Computed values

We ran r2SCAN+rVV10 on BaAg2SiSe2S2 (space group C2) and found that its dNN(Si–S) is 2.12 Å, its dNN(Si–Se) is 2.27 Å, its dNN(Ag–S) is 2.58 Å and its dNN(Ba–S) is 3.28 Å.

When Hf3Cu4Sn4 (space group I-42m) is calculated with r2SCAN, the dNN(Cu–Sn) is 2.61 Å and the dNN(Hf–Cu) is 2.62 Å.

When C26H8F2N4S4 (space group P-1) is calculated with r2SCAN+rVV10, the dNN(C–H) is 1.08 Å, the dNN(C–N) is 1.16 Å, the dNN(C–F) is 1.33 Å, the distance between nearest carbon atoms is 1.35 Å and the dNN(C–S) is 1.72 Å.

When C15H14N2O2 (space group Pc) is calculated with r2SCAN+rVV10, the dNN(H–O) is 1.03 Å, the dNN(C–H) is 1.08 Å, the dNN(C–O) is 1.23 Å, the dNN(C–N) is 1.30 Å and the distance between nearest carbon atoms is 1.39 Å.

When ScNi4Ga2Al (space group R-3m) is calculated with r2SCAN, the dNN(Ni–Al) is 2.41 Å, the dNN(Ni–Ga) is 2.49 Å and the dNN(Sc–Ni) is 2.59 Å.

We ran r2SCAN on Cr3Rh13 (space group Amm2) and found that its dNN(Cr–Rh) is 2.64 Å and its distance between nearest rhodium atoms is 2.66 Å.

We ran r2SCAN on Ti13Fe2 (space group P-1) and found that its dNN(Ti–Fe) is 2.33 Å and its distance between nearest titanium atoms is 2.64 Å.

When CaIn2SnBr6 (space group R3) is calculated with r2SCAN+rVV10, the dNN(Ca–Br) is 2.86 Å, the dNN(Sn–Br) is 2.94 Å and the dNN(In–Br) is 3.29 Å.

We ran r2SCAN on AgIrS2 (space group R-3m) and found that its dNN(Ir–S) is 2.37 Å and its dNN(Ag–S) is 2.38 Å.

When HfZr4N4 (space group I4/m) is calculated with r2SCAN, the dNN(Zr–N) is 2.21 Å and the dNN(Hf–N) is 2.25 Å.

When Y6Au5 (space group Immm) is calculated with r2SCAN, the dNN(Y–Au) is 3.02 Å.

When Mg5Zr (space group P-1) is calculated with r2SCAN, the distance between nearest magnesium atoms is 2.99 Å and the distance between nearest zirconium atoms is 2.99 Å.

When Ca3Pt3CuAs4 (space group Pmmm) is calculated with r2SCAN, the dNN(Pt–As) is 2.40 Å, the dNN(Cu–As) is 2.52 Å, the dNN(Ca–As) is 3.13 Å and the dNN(Ca–Pt) is 3.13 Å.

When MgZnSnSe4 (space group I-4) is calculated with r2SCAN+rVV10, the dNN(Zn–Se) is 2.46 Å, the dNN(Sn–Se) is 2.54 Å and the dNN(Mg–Se) is 2.58 Å.

We ran r2SCAN+rVV10 on C9H6FeO8 (space group P-1) and found that its dNN(H–C) is 1.09 Å, its dNN(C–O) is 1.14 Å and its dNN(Fe–C) is 1.80 Å.

When stillwellite-type CaBPO5 is calculated with r2SCAN, the dNN(B–O) is 1.42 Å, the dNN(P–O) is 1.50 Å and the dNN(Ca–O) is 2.32 Å.

When Zr2ON2 (space group P1) is calculated with r2SCAN, the dNN(Zr–N) is 2.10 Å and the dNN(Zr–O) is 2.12 Å.

When RbI2 (space group I4/mmm) is calculated with r2SCAN+rVV10, the distance between nearest iodine atoms is 2.89 Å and the dNN(Rb–I) is 3.63 Å.

When Cu2IrO5 (space group C2/c) is calculated with r2SCAN, the dNN(Cu–O) is 1.87 Å and the dNN(Ir–O) is 1.88 Å.

When Y6Te3Se2S (space group C2/m) is calculated with r2SCAN+rVV10, the dNN(Y–S) is 2.68 Å, the dNN(Y–Se) is 2.87 Å and the dNN(Y–Te) is 3.07 Å.

We ran r2SCAN on MnFe4Ru (space group F-43m) and found that its distance between nearest iron atoms is 2.36 Å, its dNN(Fe–Ru) is 2.79 Å and its dNN(Mn–Fe) is 2.79 Å.

When ZnMn11O16 (space group C222) is calculated with r2SCAN+U, the dNN(Mn–O) is 1.92 Å and the dNN(Zn–O) is 1.98 Å.

When K3Cu2ZnF9 (space group C2) is calculated with r2SCAN+U, the dNN(Cu–F) is 1.89 Å, the dNN(Zn–F) is 1.97 Å and the dNN(K–F) is 2.71 Å.

When TaNbPdAu (space group P4mm) is calculated with r2SCAN, the dNN(Nb–Pd) is 2.74 Å and the dNN(Ta–Au) is 2.79 Å.